crystal  functional  remark  result
Pca21 Bi2MoO6(110) on Fd-3m Ge(100), fit 2  r²SCAN+rVV10 with HSE06 band edges  -  band offset VBM(film) − VBM(substrate) -2.93 eV; band offset CBM(film) − CBM(substrate) -0.552 eV
RbTbS₂(10-14) (R-3m) deposited on SnO₂(101) (P4₂/mnm), fit 2  r²SCAN+rVV10 with HSE06 band edges  4f levels left out  band offset VBM(film) − VBM(substrate) 2.04 eV; band offset CBM(film) − CBM(substrate) 2.31 eV
K₂S(110) (Fm-3m) deposited on ScNiBi(110) (F-43m), fit 2  r²SCAN+rVV10 with HSE06 band edges  -  band offset VBM(film) − VBM(substrate) -3.09 eV; band offset CBM(film) − CBM(substrate) 0.0588 eV
Al₂O₃(01-12) (R-3c) deposited on AlInN₂(010) (Pmc2₁) [wurtzite (10-10)]  r²SCAN+rVV10 with HSE06 band edges  -  band offset VBM(film) − VBM(substrate) -2.47 eV; band offset CBM(film) − CBM(substrate) 3.21 eV
ZnSnSb₂(100) (I-42d) deposited on HgCdTe₂(001) (P-4m2) [zincblende (100)]  r²SCAN+rVV10 with dielectric-dependent hybrid r²SCAN band edges  not checked against measurements  band offset VBM(film) − VBM(substrate) 0.62 eV; band offset CBM(film) − CBM(substrate) 0.45 eV
P4mm BaTiO3(110) on Pm-3m BaSnO3(110), fit 2  r²SCAN+rVV10 with HSE06 band edges  -  band offset VBM(film) − VBM(substrate) 0.315 eV; band offset CBM(film) − CBM(substrate) 1.02 eV
AlAs(110) (F-43m) deposited on CuInS₂(110) (I-42d)  hybrid DFT (HSE06)  -  band offset VBM(film) − VBM(substrate) 0.22 eV
SrZnF₄(101) (I4₁/a) deposited on ScNbO₄(010) (P2/c)  r²SCAN+rVV10 with HSE06 band edges  -  band offset VBM(film) − VBM(substrate) -1.25 eV; band offset CBM(film) − CBM(substrate) 1.27 eV
I41/amd BaCu2O2(100) on R-3 ZnSnF6(01-12)  r²SCAN+rVV10 with HSE06 band edges  -  band offset VBM(film) − VBM(substrate) 5.40 eV; band offset CBM(film) − CBM(substrate) 1.66 eV
R-3m Ba3Nb2O8(0001) on P42/nmc HfO2(101)  r²SCAN+rVV10 with HSE06 band edges  -  band offset VBM(film) − VBM(substrate) -0.68 eV; band offset CBM(film) − CBM(substrate) -0.80 eV
Na₂Te(111) (Fm-3m) deposited on PbTe(111) (Fm-3m)  r²SCAN+rVV10 with HSE06 band edges  -  band offset VBM(film) − VBM(substrate) -1.03 eV; band offset CBM(film) − CBM(substrate) 1.30 eV
SiC(100) (F-43m) deposited on RuSe₂(100) (Pa-3)  r²SCAN+rVV10 with HSE06 band edges  -  band offset VBM(film) − VBM(substrate) -0.56 eV; band offset CBM(film) − CBM(substrate) 0.44 eV